| Crystal | Space group | Case | Functional | Result | observed |
|---|---|---|---|---|---|
| SiO2 (silicon dioxide) | C2/m | (001)-oriented surface, terminated by a half layer of O, with 2 Si beneath, from the bulk band edges | HSE06 | surface ionization energy 10.60 eV | SiO2 (amorphous): surface ionisation energy 9.4 eV |
| Cd2ZnTe3 | Cc | (010) surface, 6.7 Å film | WC | surface ionization energy 5.33 eV | - |
| BeCdSn2P4 | I-4 | (101)-oriented surface, terminated by a half layer of Cd, with P beneath, from the bulk band edges | r2SCAN | surface ionization energy 4.97 eV | - |
| C2H8Br3CuNO | P-1 | (011) surface, ending in 2 H over 2 H and C, from the bulk band edges | r2SCAN+rVV10 | surface ionization energy 5.73 eV | - |
| KCuZrSe3 | Cmcm | (010) surface | r2SCAN | surface ionization energy 2.06 eV | - |
| BaIrSbO6 | P312 | (10-10) surface, ending in half a plane of BaO2 over Sb, from the bulk band edges | r2SCAN | surface ionization energy 4.77 eV | - |
| SrYAuSe3 | P21/m | (010)-oriented surface, film thickness 8.2 Å | optB88-vdW | surface ionization energy 5.87 eV | - |
| Y2(SO4)3 (yttrium sulphate) | R-3c | (01-12)-oriented surface, O-terminated, with SO2 beneath, from the bulk band edges | r2SCAN | surface ionization energy 8.43 eV | - |
| trigonal tellurium | - | (10-10)-oriented surface | r2SCAN+rVV10 | surface ionization energy 4.94 eV | Te (P3121): surface ionisation energy 4.9 eV (sum of gap and electron affinity) |
| Li2EuSiTe4 | I-42m | (100)-oriented surface | r2SCAN | surface ionization energy 4.68 eV | - |
| Be2Si2As3P | C2 | (110)-oriented surface, terminated by a half layer of As, with Be, As and Si beneath, from the bulk band edges | r2SCAN | surface ionization energy 4.86 eV | - |
| ZnAlON | Pmc21 | (010) surface, ending in Zn over N, from the bulk band edges | r2SCAN | surface ionization energy 6.16 eV | - |
| Ba3AlO4F | Pnma | (010)-oriented surface, Ba-terminated, with O beneath, from the bulk band edges | r2SCAN | surface ionization energy 3.41 eV | - |
| K2Cd(SeO4)2·2H2O | P-1 | (010)-oriented surface | r2SCAN | surface ionization energy 7.27 eV | - |
| Sr5Sn2 | - | (001) slab, ~8 Å thick | r2SCAN | ionization energy 2.91 eV | - |
| MgZnTeSe | R3m | (11-20)-oriented surface | r2SCAN+rVV10 | surface ionization energy 5.74 eV | - |